Mo₅O₁₂F₃ [P1, No. 1]
functional: r²SCAN+U
net magnetic moment: 0.00 μB/formula unit

B20 RhGe [P2₁3, No. 198]
functional: r²SCAN
net magnetic moment: 0.00 μB/formula unit

Fe2OF3 [Amm2]
functional: r²SCAN+U
net magnetic moment: 1.00 μB/formula unit

LiV₂O₅ [Cmcm, No. 63]
functional: r²SCAN+U
net magnetic moment: 0.00 μB/formula unit

Cs₂CuMnI₃Cl₃ [Fmm2, No. 42]
functional: M06-SX
remark: another spin order may be lower
net magnetic moment: 4.0 μB/formula unit

CrMoN₂ [R-3m, No. 166]
functional: LAK
remark: not the ground state
net magnetic moment: 2.80 μB/formula unit

HoRh [Pm-3m]
functional: r²SCAN0
remark: 4f moments left out
net magnetic moment: 0.15 μB/formula unit

BaSr2Y2Cu2PtO10 [Cm]
functional: r²SCAN
net magnetic moment: 0.00 μB/formula unit

CrCoP [Pnma, No. 62]
functional: r²SCAN
net magnetic moment: 2.25 μB/formula unit

FeCo₃ [Pmmn, No. 59]
functional: r²SCAN
remark: another spin order may be lower
net magnetic moment: 4.58 μB/formula unit

Mg₁₂FeO₁₃ [R-3, No. 148]
functional: r²SCAN+U
remark: the magnetic order is undecided
net magnetic moment: 4.00 μB/formula unit

BaFeSn [P4/nmm]
functional: r²SCAN
net magnetic moment: 0.00 μB/formula unit

Ca₃B₂P₄ [C2/c, No. 15]
functional: r²SCAN
net magnetic moment: 0.00 μB/formula unit

ScCo₆InN₂ [P4/mmm, No. 123]
functional: PBEsol
remark: another spin order may be lower
net magnetic moment: 5.26 μB/formula unit

CaMgAu [Pnma, No. 62]
functional: r²SCAN
net magnetic moment: 0.00 μB/formula unit

quadruple perovskite Mn₇HgO₁₂ [R-3, No. 148]
functional: PBE+U
remark: another spin order may be lower
net magnetic moment: 27.0 μB/formula unit

Pb₇ZnZr₈O₂₄ [P1, No. 1]
functional: PBEsol
net magnetic moment: 0.00 μB/formula unit

Pa2Os6B [Fm-3m]
functional: r²SCAN+rVV10
net magnetic moment: 0.00 μB/formula unit

FePt₂Ni [P4/mmm, No. 123]
functional: r²SCAN
net magnetic moment: 5.17 μB/formula unit

LaNi12B6 [Cmc21]
functional: revTPSS
net magnetic moment: 0.00 μB/formula unit

CsCrF5 [Immm]
functional: r²SCAN+U
net magnetic moment: 0.00 μB/formula unit

W₃O₇F [Cmmm, No. 65]
functional: r²SCAN+U
net magnetic moment: 0.00 μB/formula unit

Tl₅Cu₄Sc₁₀S₂₀ [P-1, No. 2]
functional: r²SCAN+rVV10
net magnetic moment: 0.00 μB/formula unit

Tm₂NiSn₆ [Cmmm, No. 65]
functional: r²SCAN
remark: 4f moments left out
net magnetic moment: 0.00 μB/formula unit